Simulation summary

Within MACE-MPA-0 (machine-learned potential), Cu2O in Pn-3m is found to have a unit cell volume (Z = 2) of 79.05 Å³ and a volume per atom of 13.17 Å³.
Within SOGGA, dinickel germanide (Ni$_2$Ge) in P-62m, No. 189 is found to have a unit cell volume of 102.9 Å³ and a number of formula units Z of 3.
Within PBE, strontium hafnate (SrHfO$_3$) in R-3c, No. 167 is found to have a unit cell volume (hexagonal axes) of 420.3 Å³ and a number of atoms in the cell of 30.
Within r2SCAN, Y$_2$Al$_5$In in I4/mmm, No. 139 is found to have a unit cell volume of 320.2 Å³ and a number of formula units Z of 2.
Within PBE, cubic perovskite strontium zirconate is found to have a unit cell volume (Z = 1) of 72.30 Å³ and a volume per atom of 14.46 Å³.
CuNiP in P-62m, No. 189 was studied in SevenNet-l3i5 (machine-learned potential) (remark: doubtful: it relaxed to a cell whose proportions differ from the given one's by over 8%), where its unit cell volume (9 atoms) equals 105.0 Å³ and its volume per atom equals 11.67 Å³.
chalcostibite CuSbS2 in Pnma was studied in r2SCAN, where its unit cell volume equals 335.8 Å³ and its number of formula units Z equals 4.
Within MACE-MPA-0 (machine-learned potential), Ti$_6$CoCu$_5$ in C2/m, No. 12 (remark: doubtful: it relaxed to a cell whose proportions differ from the given one's by over 8%) is found to have a unit cell volume of 341.2 Å³, a number of atoms in the cell of 24 and a volume per atom of 14.22 Å³.
BaMg$_2$P$_2$ in Fddd, No. 70 was studied in PET-OMAD-S (machine-learned potential), where its unit cell volume (Z = 8) equals 998.8 Å³.
Na$_5$O$_2$Cl in I4/mcm, No. 140 was studied in r2SCAN+rVV10, where its unit cell volume equals 527.4 Å³ and its number of atoms in the cell equals 32.
chalcopyrite Ga$_2$AsP in I-42d, No. 122 was studied in r2SCANh, where its unit cell volume equals 341.4 Å³, its number of formula units Z equals 4 and its volume per atom equals 21.34 Å³.
AuInSSe in P3m1, No. 156 was studied in PBE+D3(BJ), where its unit cell volume equals 105.9 Å³ and its number of formula units Z equals 1.
Within PBE, BVC$_2$ in P3m1, No. 156 is found to have a unit cell volume (Z = 2) of 71.90 Å³.
Cd2Zn2S3Se in Amm2 was studied in PBEsol, where its unit cell volume equals 361.5 Å³ and its number of atoms in the cell equals 16.
PbY$_2$Te$_4$ in P2/m, No. 10 was studied in r2SCAN+rVV10, where its unit cell volume (Z = 1) equals 247.2 Å³ and its volume per atom equals 35.31 Å³.
Cs2AgBiBr6 in Fm-3m was studied in WC, where its unit cell volume (40 atoms) equals 1417 Å³.
Within PBE, O'3-sodium nickel oxide in C2/m, No. 12 is found to have a unit cell volume of 81.92 Å³, a number of formula units Z of 2 and a volume per atom of 10.24 Å³.
Within SevenNet-0 (machine-learned potential), cubic germanium monosulfide in Fm-3m, No. 225 is found to have a unit cell volume of 161.7 Å³ and a number of atoms in the cell of 8.
NiAuAgIn$_2$ in P3m1, No. 156 was studied in PET-OMat-S (machine-learned potential), where its unit cell volume (5 atoms) equals 97.92 Å³.
Within LDA, Co$_3$Si in P6$_3$/mmc, No. 194 is found to have a unit cell volume (Z = 2) of 78.64 Å³.
CsCl-type RuSi in Pm-3m was studied in PBEsol, where its unit cell volume (2 atoms) equals 24.64 Å³ and its volume per atom equals 12.32 Å³.
GaAl$_2$Sb$_3$ in Immm, No. 71 was studied in PET-OMAD-S (machine-learned potential), where its unit cell volume equals 270.5 Å³ and its number of atoms in the cell equals 12.
Within PET-OMat-S (machine-learned potential), Pt$_3$Hg$_3$ZnSn in Pmm2, No. 25 is found to have a unit cell volume (Z = 1) of 154.8 Å³ and a volume per atom of 19.35 Å³.
Within r2SCAN, Cs$_2$NaVCl$_6$ in Fm-3m, No. 225 is found to have a unit cell volume of 1102 Å³, a number of formula units Z of 4 and a volume per atom of 27.56 Å³.